Computed values

formula & space group & system & functional & remark & result \\
\hline
LiNa2PSe4 (100) & I-4 & film 14.2 angstroms in thickness & HISS & - & theoretical direct band gap 2.923 eV \\
olivine-type Mg2S4Si & - & - & DFT (r2SCAN) & - & vibrational free energy F_vib at T = 50 K 49 meV per atom; vibrational free energy F_vib at T = 100 K 48 meV per atom; vibrational free energy F_vib at T = 200 K 36 meV per atom; vibrational free energy F_vib at T = 298 K 16 meV per atom; vibrational free energy F_vib at T = 600 K -87 meV per atom; vibrational free energy F_vib at T = 1000 K -280 meV per atom \\
orthorhombic Ag2BaSnS4(100) covered by B2 ErMg(110) & - & - & r2SCAN+rVV10 & this method failed a lab check: work of separation & work of separation (WoS) 2.44 J m-2 \\
AgCa2Ga3 & Cm & - & DFT (r2SCAN) & - & volume 21.4 Å3/atom \\
AlCoGa & Pnma & - & DFT (r2SCAN) & - & plasma frequency along the a axis 3.1 eV; b-axis plasma energy 4.7 eV; plasma frequency ωp along c 2.9 eV \\
I-42d SiO2(100) on Pm-3m NiAl(110) & - & - & r2SCAN+rVV10 & this method missed its lab check & clamped-ion relative permittivity of the film in the thickness direction 2.20 \\
PtCuGa & C2/m & - & DFT (r2SCAN) & - & imaginary part of the dielectric constant due to interband transitions at 3 eV 9.9; imaginary part of the dielectric constant due to interband transitions at 5 eV 7.6 \\
B6Ta2TiV2 & Cmmm & - & DFT (r2SCAN) & - & L* (CIELAB colour) 76; a* (CIELAB colour) 2; CIELAB b* (+ yellow, − blue) 3; C* (CIELAB color) 3 \\
Ag4As3Ba2Bi & P-4m2 & neutral arsenic vacancy defect (4-fold site), 30-atom supercell, referenced to the pure elements & DFT-PBEsol & - & ΔEf 0.63 eV \\
a-Ge18Te72Se10 (at.%) & - & - & DFT (r2SCAN) & a learned potential made the glass & static dielectric constant ε0 25.262 \\
As2Ba2Zn & Ibam & 600 K & r2SCAN+rVV10 & - & Λ_median of heat-carrying phonons 11 nm; median phonon group velocity (heat-carrying modes) 1.8 km s⁻¹; κ-weighted median phonon relaxation time 5.1 ps \\
GdCd2 & P6/mmm & (10-11) surface, ending in Cd over Gd & DFT (r2SCAN) & - & tensile surface stress τ averaged over in-plane directions 0.6 N/m \\